Simulation summary

compound	space group	system	method	remark	result
orthorhombic BaCsPS4	#62	positive charge carriers (holes)	HSE06 + spin-orbit coupling	-	(PF/τ)_max (300 K) 12 ×10¹⁰ W/(m K² s); (PF/τ)_max (600 K) 19 ×10¹⁰ W/(m K² s); (PF/τ)_max (900 K) 23 ×10¹⁰ W/(m K² s)
monoclinic NbMoCN	#11	-	DFT-HSE06	-	electronic density of states near the Fermi level (within about 0.2 eV) 0.304 states/eV per atom
monoclinic WTaSi4	#12	-	DFT-r2SCAN	-	Im ε_inter at ħω = 0.5 eV 17; Im ε_inter at ħω = 0.75 eV 17; Im ε_inter at ħω = 1 eV 17; Im ε_inter at ħω = 1.25 eV 11; Im ε_inter at ħω = 1.5 eV 9.3; Im ε_inter at ħω = 2 eV 11
GaAlN2	P3m1	P3m1 order with 25% unlike pairs	DFT-r2SCAN	-	lattice parameter along the a axis 3.146 angstrom; unit-cell parameter c 20.36 angstrom; density 4.745 g cm⁻³; mean distance to the closest neighbouring atom 1.908 angstrom
orthorhombic Rb3AsSe4	#62	-	r2SCAN+rVV10	-	V/N 33.8 A^3/atom
tetragonal Fe2MgY2	#127	-	DFT-r2SCAN	-	⟨ε2^inter⟩ (800–2500 nm) 36
tetragonal BeZnSe2	#122	temperature: 300	Boltzmann equation in r2SCAN+rVV10	-	isotropically averaged lattice contribution to the thermal conductivity at room temperature (vdW-corrected r2SCAN) 18.5 W m-1 K-1; minimum over directions of the lattice thermal conductivity κl at room temperature from r2SCAN Boltzmann transport 18.14 W m-1 K-1; max-to-min anisotropy ratio of the phonon thermal conductivity at room temperature from r²SCAN BTE calculations 1.03; mean relative spectral width of the phonon modes at room temperature from Boltzmann transport theory at the r²SCAN level 0.51 %; proportion of κL due to wave-like phonon tunnelling at room temperature (Boltzmann equation, r2SCAN) 0.91 %
tetragonal GaFrO2	#122	-3.6% (001) biaxial strain, out-of-plane dimension fixed	r2SCAN+D3(BJ)-ATM	-	lowest q = 0 optical phonon frequency ν_opt (minus sign if imaginary) 35.80 1/cm; direction-averaged optical dielectric constant 3.596; n_avg (long-wavelength limit, mean over directions) 1.896; ne − no -0.012
tetragonal SnCe4Se3	#139	-	r2SCAN+rVV10	-	PDOS(EF) of cerium 5d orbitals per eV per atom of Ce 0.56; PDOS(EF) of cerium 4f orbitals per eV per atom of Ce 0.47; PDOS(EF) of tin 5s orbitals per eV per atom of Sn 0.003; PDOS(EF) of tin 5p orbitals per eV per atom of Sn 0.16; PDOS(EF) of selenium 4p orbitals per eV per atom of Se 0.034
orthorhombic Ga2AuAgCa	#44	-	DFT-r2SCAN	-	intensity reflection coefficient at 450 nm 60 %; intensity reflection coefficient at 550 nm 67 %; intensity reflection coefficient at 633 nm 63 %; intensity reflection coefficient at 650 nm 62 %
orthorhombic Sc2CaS4	#62	Sc_{i} defect, at the defect's most favorable μ limit	r2SCAN with HSE06 band edges	further charges may be stable	formation energy ΔEf with the Fermi level at the center of the bandgap 1.69 eV
tetragonal Pd5FeTe	#123	-	DFT-r2SCAN	-	number of electrons in occupied 3d states per Fe atom 6.3; EF-referenced center of mass of the occupied Fe 3d partial DOS -4.24 eV; number of electrons in occupied 4d states per Pd atom 9.3; EF-referenced center of mass of the occupied Pd 4d partial DOS -3.18 eV; number of electrons in occupied 5s states per Te atom 1.7; EF-referenced center of mass of the occupied Te 5s partial DOS -12.85 eV